Calculated properties

With r²SCAN, we obtain for Ta<sub>2</sub>RhIrSn<sub>2</sub> intermetallic (Pm) a unit cell volume (24 atoms) of 470.9 Å³.

With GGA-PBEsol, we obtain for CuIn4AlTe8 (P-42m) a unit-cell volume (14 atoms) of 460.9 Å³.

Calculations on CoFeF6 (P-1) with r2SCAN+U yield a volume of the unit cell (Z = 3) of 352.6 Å³ and a volume per atom of 14.69 Å³.

With r2SCAN+rVV10, we obtain for Sb<sub>2</sub>CrS<sub>6</sub> (C2/m) a cell volume of 392.7 Å³ and a number of formula units Z of 2.

Calculations on Pb6STeSe4 (#8) with HSE yield a volume of the conventional unit cell of 712.5 Å³, a number of atoms in the cell of 24 and a volume per atom of 29.69 Å³.

Calculations on Ti<sub>4</sub>N<sub>5</sub> (titanium nitride) (I4/m) with PET-OMAD-S (machine-learned potential) yield a cell volume V (Z = 2) of 179.0 Å³.

Calculations on HgCdGeSiP<sub>4</sub> (I-4) with r²SCAN yield a conventional cell volume of 348.6 Å³, a number of formula units Z of 2 and a volume per atom of 21.79 Å³.

Calculations on Ti<sub>2</sub>TaN<sub>3</sub> (titanium tantalum nitride) (Immm) with r²SCAN yield a cell volume V of 118.7 Å³, a number of formula units Z of 2 and a volume per atom of 9.893 Å³.